Computed values

Th2H2TeS2 (R-3m) was studied in r2SCAN+rVV10, where its magnitude of C_Q(H) equals 0.030 MHz, its frequency of the uppermost H NQR line equals 0.023 MHz, its EFG V_zz (Te) equals 7.07 ×10²¹ V/m², its asymmetry parameter of the electric field gradient at Te equals 0.00, its EFG V_zz (S) equals 0.70 ×10²¹ V/m² and its asymmetry parameter of the electric field gradient at S equals 0.00.